Calculated properties

MnAlF7 (C2)
functional: r2SCAN+U
remark: the crystal is unstable
energy to give off F2: 1.87 eV per molecule